DFT results

| Crystal | Space group | Theory | Plasma energy ħω_p [eV] | v_F,rms [×10⁵ m/s] | Bulk resistivity × electron mean free path [×10⁻¹⁶ Ω m²] | Minimum unscreened plasma frequency [eV] | max. plasma freq. [eV] | ρ × λ (best axis) [×10⁻¹⁶ Ω m²] |
|---|---|---|---|---|---|---|---|---|
| TiVGa2 | P4/mmm, No. 123 | DFT (r2SCAN) | 3.92 | 4.83 | 16.1 | 3.80 | 4.16 | 15.1 |